According to PBEsol+DMFT at 600 K with a fixed double counting, Co2TiGe in Fm-3m (double counting: fixed, kelvin: 600) has a magnetic-ion PDOS normalized to the total DOS at the poorer DMFT gap edge (0 when the gap is absent or determined by a wide band) of 0.0 % and a DMFT lasting moment m averaged over the Co sites of 0.5 μ_B.
According to r2SCAN+U, Li6Ni13Si6O32 in C2/m has a ΔE_f of -1.91 eV/atom.